Calculated properties

With PET-OMAD-S (machine-learned potential), we obtain for t-HfO$_{2}$ a unit cell volume of 65.20 Å³ and a number of formula units Z of 2.
With r2SCAN, we obtain for Ti$_{5}$NbC$_{6}$ (C2/m) a unit cell volume of 247.9 Å³ and a number of atoms in the cell of 24.
With PBE, we obtain for Mg3ZnO4 (Cmmm) a unit cell volume of 157.9 Å³ and a number of atoms in the cell of 16.
With HSE06, we obtain for Cu2SnTe3 (Imm2) a unit cell volume of 348.0 Å³, a number of formula units Z of 2 and a volume per atom of 29.00 Å³.
Calculations on Ti$_{2}$VS$_{2}$Se$_{4}$ (P3m1) with rev-vdW-DF2 yield a unit cell volume (Z = 1) of 185.9 Å³ and a volume per atom of 20.66 Å³.
With PBEsol, we obtain for K$_{2}$MgZnAu$_{2}$Se$_{4}$ (C222) a unit cell volume of 520.4 Å³ and a number of atoms in the cell of 20.
With HSE06, we obtain for Hg$_{2}$GeTe$_{4}$ (I-4) a unit cell volume (14 atoms) of 468.5 Å³.
Calculations on Nb2O3 (C2/c) with r2SCAN yield a unit cell volume (Z = 4) of 232.2 Å³ and a volume per atom of 11.61 Å³.
Calculations on Na$_{2}$YO(PO$_{4}$) (P4/nmm) with r2SCAN yield a unit cell volume (18 atoms) of 231.5 Å³.
Calculations on Nb$_{3}$MoRu (Cmcm) with r²SCAN+SOC yield a unit cell volume (20 atoms) of 331.6 Å³.
With PET-MAD-S 1.6 (machine-learned potential), we obtain for AlSn (P6$_{3}$/mmc) a unit cell volume (4 atoms) of 93.51 Å³ and a volume per atom of 23.38 Å³.
Calculations on face-centered cubic Pd with PBEsol yield a unit cell volume (4 atoms) of 58.35 Å³ and a volume per atom of 14.59 Å³.
With SevenNet-0 (machine-learned potential), we obtain for Ba$_{4}$NiTaO$_{8}$ (Cmmm) a unit cell volume of 459.7 Å³ and a number of atoms in the cell of 28.
Calculations on Cs$_{2}$MgSn (Cmcm) with PBEsol yield a unit cell volume (Z = 4) of 728.0 Å³.
With r2SCAN, we obtain for Sr2N2Cl (C2/c) a unit cell volume (20 atoms) of 400.6 Å³ and a volume per atom of 20.03 Å³.
With PBE, we obtain for L11 NiCu (R-3m) a unit cell volume (hexagonal axes, 6 atoms) of 67.95 Å³ and a volume per atom of 11.32 Å³.
Calculations on Hg$_{2}$SnSiP$_{4}$ (I-4) with HSE06 yield a unit cell volume of 370.2 Å³ and a number of formula units Z of 2.
With PET-OMat-S+D3(BJ) (machine-learned potential), we obtain for Sc$_{4}$InN$_{5}$ (I4/m) a unit cell volume (20 atoms) of 230.4 Å³ and a volume per atom of 11.52 Å³.
With r²SCAN+D3(BJ), we obtain for VB3 (R-3m) a unit cell volume (hexagonal axes, Z = 6) of 183.7 Å³ and a volume per atom of 7.656 Å³.
Calculations on Sn$_{3}$SiO$_{8}$ (P2/m) with r2SCAN yield a unit cell volume of 132.1 Å³, a number of atoms in the cell of 12 and a volume per atom of 11.01 Å³.
With r2SCAN, we obtain for InCrSe$_{2}$ (Fd-3m) a unit cell volume (Z = 16) of 1418 Å³.
Calculations on ZnB₂O₄ (I4̄) with r2SCAN yield a unit cell volume of 116.1 Å³, a number of atoms in the cell of 14 and a volume per atom of 8.290 Å³.
With revPBE, we obtain for MgBr$_{2}$ (P-3m1) (remark: it relaxed far from the starting structure) a unit cell volume of 115.7 Å³ and a number of formula units Z of 1.
With r²SCAN+rVV10, we obtain for Cs$_{12}$LiAg$_{5}$BiTa$_{5}$Te$_{20}$Se$_{4}$ (F222) a unit cell volume of 7551 Å³, a number of atoms in the cell of 192 and a volume per atom of 39.33 Å³.
With r2SCAN, we obtain for BePb$_{2}$Sn$_{3}$Te$_{6}$ (C2/m) a unit cell volume (Z = 2) of 769.5 Å³.
Calculations on CaTa$_{2}$O$_{6}$ (C2/m) with MACE-MPA-0 (machine-learned potential) yield a unit cell volume (18 atoms) of 256.5 Å³.
With r2SCAN, we obtain for GeSi$_{7}$C$_{8}$ (R3m) a unit cell volume (hexagonal axes, 48 atoms) of 505.3 Å³.
Calculations on AlGaGe$_{2}$Se$_{2}$ (P2/m) with LDA yield a unit cell volume of 280.2 Å³ and a number of formula units Z of 2.
Calculations on Ba$_{2}$Zr$_{3}$S$_{8}$ (C2/m) with r2SCAN yield a unit cell volume of 721.8 Å³ and a number of atoms in the cell of 26.
Calculations on SnSi$_{3}$ (P-4m2) with GFN1-xTB (tight binding) yield a unit cell volume of 96.37 Å³, a number of atoms in the cell of 4 and a volume per atom of 24.09 Å³.
Calculations on Zr$_{4}$PdGa (I422) with r2SCAN yield a unit cell volume (12 atoms) of 242.8 Å³.
With r2SCAN, we obtain for YIn$_{2}$N$_{3}$ (R3m) a unit cell volume (hexagonal axes, Z = 6) of 557.6 Å³.